First-principles data

Ca2LaSiN [P4/mmm, tetragonal] was studied in r²SCAN, where its number of electrons in occupied 2p states per N atom equals 4.5 and its centre of gravity of the occupied N 2p states with respect to the Fermi energy equals -2.57 eV. CaYCuS3 (calcium yttrium copper sulfide) [Cmcm, orthorhombic] was studied in r2SCAN + spin-orbit coupling, where its intrinsic σ/τ along the a axis at 900 K equals 0.0011 ×10¹⁸ per Ω m s, its σb/τ (undoped, 900 K) equals 0.00035 ×10¹⁸ per Ω m s and its intrinsic electrical conductivity in the c direction divided by the relaxation time at 900 K equals 0.00044 ×10¹⁸ per Ω m s. Sc5Mg2Pd2Ga intermetallic [P4/mbm, tetragonal] was studied in r²SCAN, where its ρλ figure of merit along the worst transport axis equals 27.1 ×10⁻¹⁶ Ω m². Within r2SCAN with HSE06 band edges, interstitial O in Ca2MgO3 [P-3m1] (in the growth that favours it most) (remark: further charges may be stable) is found to have a defect formation energy at mid-gap of 2.52 eV. Within r2SCAN+rVV10, La2SiP [Cmcm, orthorhombic] is found to have a small-sphere absorption in water over the 400–700 nm range of 13 μm²/μm³ and a small-sphere absorption in water over the 700–1350 nm range of 6.6 μm²/μm³. KUI2Br8 [P-1, triclinic] was studied in r2SCAN+rVV10, where its mean energy of the filled iodine 5p states measured from the valence band edge equals -1.21 eV, its number of electrons in occupied 4p states per Br atom equals 5.2 and its mean energy of the filled bromine 4p states measured from the valence band edge equals -2.08 eV. the antimony telluride (0001)/K3OI (100) interface was studied in r2SCAN+rVV10, where its work per unit area to separate the interface into two free surfaces equals 0.61 J m-2, its shortest interfacial contact distance equals 2.06 angstrom and its interface dipole potential step ΔV equals 2.20 eV. Within HSE06, titanium replacing silicon in a-Si42.86N57.14 (mean value for the sites sampled) (remark: this method failed its lab check in oxides; a learned potential made the glass; only 1 of 6 sites gave a value) is found to have a defect U_eff, charge state -1 of 0.28 eV.